orthorhombic MoP2 (molybdenum diphosphide) (Cmc21, orthorhombic); PBEsol; volume of the unit cell (Z = 4): 172.8 Å³; volume per atom: 14.40 Å³
tetragonal AgAl2NaS4 (I-4, tetragonal); HSEsol; volume of the unit cell: 343.7 Å³; number of formula units Z: 2; volume per atom: 21.48 Å³
tetragonal Au6LiV (P4/mmm, tetragonal); PBEsol; volume of the unit cell: 132.1 Å³; number of atoms in the cell: 8; volume per atom: 16.51 Å³
tetragonal FeGe2IrSr (I-4m2, tetragonal); BEEF-vdW (remark: doubtful); volume of the unit cell (10 atoms): 190.3 Å³
orthorhombic AgMo (Pmma, orthorhombic); r2SCAN; volume of the unit cell (Z = 2): 65.08 Å³; volume per atom: 16.27 Å³
trigonal AuPd2 (P-3m1, trigonal); EAM (force field); volume of the unit cell: 46.45 Å³; number of formula units Z: 1; volume per atom: 15.48 Å³
cubic LiBC4N4 (LiTCB) (P-43m, cubic); r2SCAN; volume of the unit cell (10 atoms): 165.4 Å³
triclinic BaCuLaO6Ru (P1, triclinic); r2SCAN; volume of the unit cell (Z = 1): 126.9 Å³; volume per atom: 12.69 Å³
tetragonal Cl5KSn2 (I4/mcm, tetragonal); PET-OMAD-S (machine-learned potential); volume of the unit cell: 848.0 Å³; number of atoms in the cell: 32
B1 strontium monoxide; PBE+D3(BJ); volume of the unit cell (8 atoms): 139.5 Å³
TbFeO3 (Pnma); revPBE; volume of the unit cell: 235.4 Å³; number of formula units Z: 4; volume per atom: 11.77 Å³
LaCoZn (P-6m2); HSE06 (remark: doubtful: a missing or small moment may come from starting with too little spin, or none); volume of the unit cell: 61.81 Å³; number of atoms in the cell: 3; volume per atom: 20.60 Å³
orthorhombic PtSSi (Pca21, orthorhombic); HSE06; volume of the unit cell: 192.8 Å³; number of atoms in the cell: 12
Zn2Si (Fm-3m); r2SCAN; volume of the unit cell (12 atoms): 199.0 Å³; volume per atom: 16.58 Å³
monoclinic Cl8ScTa (P2, monoclinic); PBE+D3(BJ); volume of the unit cell (Z = 1): 262.7 Å³
cubic Al4LaO12Y3 (Im-3m, cubic); PBE; volume of the unit cell: 419.4 Å³; number of atoms in the cell: 40
tetragonal Mg2Se4Sn (I-42m, tetragonal); r2SCAN+SOC; volume of the unit cell: 405.8 Å³; number of atoms in the cell: 14
orthorhombic Co2Si2U (Fmmm, orthorhombic); PBEsol; volume of the unit cell (Z = 4): 278.6 Å³; volume per atom: 13.93 Å³
rhombohedral Cu3K2NaP2 (R3m, rhombohedral); HSEsol; volume of the unit cell (hexagonal axes, Z = 3): 507.6 Å³
tetragonal CuMn2Pt3 (P4/mmm, tetragonal); BEEF-vdW; volume of the unit cell: 88.24 Å³; number of formula units Z: 1
cubic OsSn (P213, cubic); r2SCAN; volume of the unit cell: 139.2 Å³; number of formula units Z: 4
hexagonal PI5 (phosphorus(V) iodide) (P63/mmc, hexagonal); HSE06+D3; volume of the unit cell: 436.8 Å³; number of atoms in the cell: 12
cubic Pt3Sb4U3 (I-43d, cubic); r2SCAN; volume of the unit cell (Z = 4): 936.0 Å³
orthorhombic Cd2Cs4GeSiTe8 (Pca21, orthorhombic); r2SCAN+rVV10; volume of the unit cell: 2527 Å³; number of formula units Z: 4
cubic Ba3La (Pm-3m, cubic); HSE06; volume of the unit cell (4 atoms): 227.3 Å³; volume per atom: 56.82 Å³
tetragonal K2MgSnTe4 (I-42m, tetragonal); PBEsol; volume of the unit cell: 525.1 Å³; number of formula units Z: 2
hexagonal O7Pr3V (P63, hexagonal); r2SCAN; volume of the unit cell (22 atoms): 318.3 Å³
CeSF (P63/mmc); PET-OMat-S (machine-learned potential); volume of the unit cell (6 atoms): 114.1 Å³
CuAu2AgIn (P3m1); r2SCAN+rVV10; volume of the unit cell: 91.95 Å³; number of atoms in the cell: 5
tetragonal NbRu2Ti (P4/mmm, tetragonal); PBE; volume of the unit cell (Z = 1): 60.93 Å³; volume per atom: 15.23 Å³
monoclinic Cd2S3Se2TeZn4 (Cm, monoclinic); PBE; volume of the unit cell (24 atoms): 590.7 Å³; volume per atom: 24.61 Å³
CoIr3 (Pm-3m); r2SCAN; volume of the unit cell (Z = 1): 54.16 Å³